Ga1.25As0.75O3 (space group C2/m), random alloy by r²SCAN (remark: The cell didn't keep the structure that is given, since its atoms moved up to 1.5 Å from their sites, so its values are those of a distorted form) => E$_{f}$ -1.62 eV atom⁻¹
HoNaSe$_{2}$ (space group No. 166) by r²SCAN+rVV10 => bulk modulus B$_{0}$ 46 GPa